Calculated properties

CuScSnTe₃ (Cmcm, no. 63) was studied in r²SCAN+rVV10, where its electrons per atom (filled shells, Cu 3d) equals 9.8, its band centre from the valence band top (filled shells, Cu 3d) equals -2.69 eV, its electrons per atom (filled shells, Sc 3d) equals 1.8, its band centre from the valence band top (filled shells, Sc 3d) equals -2.56 eV, its electrons per atom (filled shells, Sn 5s) equals 1.9 and its band centre from the valence band top (filled shells, Sn 5s) equals -6.54 eV.
Within r²SCAN+rVV10, CuC₂S₂O₆F₆ (copper(II) trifluoromethanesulfonate) (P1̄, no. 2) is found to have an electrons per atom (filled shells, Cu 3d) of 9.2, a band centre from the valence band top (filled shells, Cu 3d) of -2.08 eV, an electrons per atom (filled shells, C 2p) of 1.4, a band centre from the valence band top (filled shells, C 2p) of -8.61 eV, an electrons per atom (filled shells, S 3p) of 1.4 and a band centre from the valence band top (filled shells, S 3p) of -6.94 eV.
Within r²SCAN, Y2Pt3ZnGe4 (P-4m2) is found to have an electrons per atom (filled shells, Ge 4s) of 1.4, a band centre from the Fermi level (filled shells, Ge 4s) of -9.33 eV, an electrons per atom (filled shells, Ge 4p) of 3.0 and a band centre from the Fermi level (filled shells, Ge 4p) of -3.92 eV.
Al₄O₉Sb₂ (Pbam, no. 55) was studied in r²SCAN, where its electrons per atom (filled shells, O 2p) equals 5.1 and its band centre from the valence band top (filled shells, O 2p) equals -3.29 eV.
Within r²SCAN, Sc3MnAl3Sn2 (P-62m) is found to have an electrons per atom (filled shells, Sc 3d) of 1.9, a band centre from the Fermi level (filled shells, Sc 3d) of -1.85 eV, an electrons per atom (filled shells, Mn 3d) of 5.8, a band centre from the Fermi level (filled shells, Mn 3d) of -2.52 eV, an electrons per atom (filled shells, Al 3p) of 2.4 and a band centre from the Fermi level (filled shells, Al 3p) of -3.40 eV.
As₃Ge₃Ti₁₀ (P6̄2m, no. 189) was studied in r²SCAN, where its electrons per atom (filled shells, Ti 3d) equals 3.0, its band centre from the Fermi level (filled shells, Ti 3d) equals -1.86 eV, its electrons per atom (filled shells, Ge 4s) equals 1.4, its band centre from the Fermi level (filled shells, Ge 4s) equals -9.45 eV, its electrons per atom (filled shells, Ge 4p) equals 3.2 and its band centre from the Fermi level (filled shells, Ge 4p) equals -3.32 eV.
Al₂Br₈InRb (R3̄, no. 148) was studied in r²SCAN+rVV10, where its electrons per atom (filled shells, Br 4p) equals 5.4 and its band centre from the valence band top (filled shells, Br 4p) equals -2.05 eV.
Within r²SCAN, Ba3Zn4Si4 (Immm) is found to have an electrons per atom (filled shells, Ba 5p) of 6.0, a band centre from the Fermi level (filled shells, Ba 5p) of -13.53 eV, an electrons per atom (filled shells, Zn 3d) of 10, a band centre from the Fermi level (filled shells, Zn 3d) of -7.53 eV, an electrons per atom (filled shells, Si 3p) of 4.0 and a band centre from the Fermi level (filled shells, Si 3p) of -2.29 eV.
O₅UV (Pbcm, no. 57) was studied in r²SCAN+U, where its electrons per atom (filled shells, O 2p) equals 4.6 and its band centre from the valence band top (filled shells, O 2p) equals -3.20 eV.
CaLa6In5 (Immm) was studied in r²SCAN, where its electrons per atom (filled shells, La 5d) equals 2.2, its band centre from the Fermi level (filled shells, La 5d) equals -1.56 eV, its electrons per atom (filled shells, La 4f) equals 0.1, its band centre from the Fermi level (filled shells, La 4f) equals -0.90 eV, its electrons per atom (filled shells, In 5s) equals 1.2 and its band centre from the Fermi level (filled shells, In 5s) equals -5.32 eV.
Ba₂Pt₂Sr (P4/mbm, no. 127) was studied in r²SCAN, where its electrons per atom (filled shells, Ba 5p) equals 6.0, its band centre from the Fermi level (filled shells, Ba 5p) equals -13.72 eV, its electrons per atom (filled shells, Pt 5d) equals 9.6 and its band centre from the Fermi level (filled shells, Pt 5d) equals -2.47 eV.
Within r²SCAN, Pd₂RhSr₆ (P2₁/c, no. 14) is found to have an electrons per atom (filled shells, Rh 4d) of 9.2, a band centre from the Fermi level (filled shells, Rh 4d) of -1.69 eV, an electrons per atom (filled shells, Pd 4d) of 9.8 and a band centre from the Fermi level (filled shells, Pd 4d) of -2.49 eV.